Calculated properties

We ran derived from displacements and Berry phases for the dielectric response (r²SCAN) on SrLaZnRuO6 (space group Pc) and found that its lowest polar phonon frequency is 110 1/cm. We ran derived from displacements and Berry phases for the dielectric response (r²SCAN+U) on triclinic FeVO4 (space group P-1) and found that its lowest polar phonon frequency is 166 1/cm.